Computed values

monoclinic InCuSrS3 (P21/m, monoclinic) by DFT-r2SCAN → energy above the hull (EAH) 48 meV atom⁻¹, cohesive energy per atom 4.03 eV atom⁻¹, mass density 4.61 g/cm³
glassy SnO2–In2O3–MgO (59 mol% SnO2, 20.5 mol% In2O3, 20.5 mol% MgO) by r²SCAN+rVV10 (remark: a learned potential made the glass) → minimum thermal conductivity at 300 K (Cahill-Pohl model) 0.94 W/(m K), Cahill-Pohl minimum thermal conductivity at high temperature 1.1 W/(m K), longitudinal sound velocity 5.14 km s⁻¹, transverse elastic wave velocity 2.65 km s⁻¹